First-principles data

1. infinite-layer SrCuO2 in P4/mmm, -2.4% biaxial strain in the (100) plane: PBEsol+DMFT Sommerfeld parameter γ 2.844 mJ/(mol K²)